First-principles data

When AlCu2 (γ) is measured, the formation enthalpy is -68.9 kJ/mol.
Task: estimate the r2SCAN result for AlCu2 (space group Cmcm, no. 63).
Answer: formation energy -0.22 eV per atom

Task: estimate the r2SCAN result for Zr2IrP (space group P21/m).
Answer: formation energy -1.20 eV per atom

Task: estimate the r2SCAN result for MnFe3 (space group P-6m2) (remark: doubtful: it includes the strain energy of another functional's geometry).
Answer: formation energy 0.60 eV per atom

Q: What does B3LYP give for LuPrSe3 (space group Cmcm, no. 63)?
A: The formation energy is -2.15 eV per atom.

Task: estimate the PBEsol result for Cu2STe2 (space group C2/m, no. 12).
Answer: formation energy -0.03 eV per atom

Q: What does PET-MAD-S 1.6 (machine-learned potential) give for Br3Fr2I2K3 (space group C2/m, no. 12)?
A: The formation energy is -1.93 eV per atom.

Q: What does r2SCAN give for F6In2LiLu (space group Fm-3m, no. 225)?
A: The formation energy is -3.01 eV per atom.

Q: What does r2SCAN give for Au3Pt (space group P6_3/mmc, no. 194)?
A: The formation energy is 0.05 eV per atom.

Q: What does r2SCAN+rVV10 give for Fe2ZrS7 (space group Cm)?
A: The formation energy is -0.70 eV per atom.

Task: estimate the HSE06 result for ordered In0.5Ga0.5As (space group P3m1, no. 156).
Answer: formation energy -0.38 eV per atom

Q: What does r2SCAN give for GaRhV (space group I4mm, no. 107)?
A: The formation energy is -0.47 eV per atom.

Q: What does r2SCAN+rVV10 give for BiPd2ZrS6 (space group Pm)?
A: The formation energy is -0.80 eV per atom.

Task: estimate the r2SCAN result for RbNa2PO4 (space group I-42m).
Answer: formation energy -2.36 eV per atom

Task: estimate the r2SCAN+rVV10 result for K3MnPu2S6 (space group C2/m, no. 12).
Answer: formation energy -1.70 eV per atom

Q: What does r2SCAN+rVV10 give for C13H15Cl4NO4 (space group P21)?
A: The formation energy is -0.35 eV per atom.

Task: estimate the r2SCAN+rVV10 result for P5ScTi4 (space group R-3m, no. 166).
Answer: formation energy -1.38 eV per atom